Computed values

[LDA] Na2MoWIn4F12 in I4/mmm: net moment = 0.10 μB/formula unit
[r²SCAN] Au1 Cl1 Cs1 F2 in I4/mmm: magnetic moment = 0.00 μB per formula unit
[BLYP+SOC] Co3 Cu1 Pt2 in P2/m (remark: another spin order may be lower): magnetic moment = 5.58 μB/formula unit
[LDA] Cl5 Cs2 Mo1 O1 in I4mm (remark: another spin order may be lower): net moment per formula unit = 1.00 μB
[r²SCAN+rVV10] Ag2 Al1 F5 in Immm: magnetic moment = 0.00 μB/formula unit
[vdW-DF-cx] Co1 Cu1 Ni1 in P4/nmm: magnetic moment = 2.11 μB/formula unit
[r²SCAN+rVV10] Cs2 I6 Tc1 in P3̄m1: magnetic moment = 0.00 μB per formula unit
[r²SCAN] O1 V1 in P6̄2m (remark: other calculations of this phase find no net moment): total magnetic moment per formula unit = 1.03 μB
[HSE06] Mg1 Ni1 O4 Zn2 in Cmmm (remark: another spin order may be lower): magnetic moment = 2.0 μB per formula unit
[r²SCAN] Li1 Na1 Sb2 Sn2 in P3̄m1: total magnetic moment per formula unit = 0.00 μB
[rev-vdW-DF2] Fe1 Ni1 Te1 in P3̄m1: magnetic moment per formula unit = 2.55 μB
[r²SCAN+U+rVV10] Cl6 Cu1 K1 V1 in C2: total magnetic moment = 1.00 μB per formula unit
[vdW-DF2] Cr1 F6 Nb1 in P4/mmm: total spin moment = 1.60 μB per formula unit
[r²SCAN] Co2 Ga5 Li2 Rh2 in Pmmn (remark: the magnetic order is undecided): magnetic moment = 3.06 μB/formula unit
[HSE06+D3] Nb1 Re1 S6 W1 in P1: net moment per formula unit = 0.00 μB
[HSEsol] Ge1 Mn4 Sn3 Sr4 in I4mm (remark: not the ground state): magnetic moment per formula unit = 19.33 μB